Computed values

Formula, Symmetry, Theory, Remark, Result
TaSbO4, P-1, r2SCAN, -, volume of the unit cell 332.2 Å³; number of atoms in the cell 24; volume per atom 13.84 Å³
Ag2Sn, Cmcm, PET-OMAD-S (machine-learned potential), -, volume of the unit cell 228.6 Å³; number of atoms in the cell 12; volume per atom 19.05 Å³
orthorhombic WTaO4, #65, LDA, -, volume of the unit cell (12 atoms) 133.4 Å³
orthorhombic CrZr5, #65, PBEsol, doubtful: it relaxed to a cell whose proportions differ from the given one's by over 8%, volume of the unit cell 243.7 Å³; number of atoms in the cell 12; volume per atom 20.31 Å³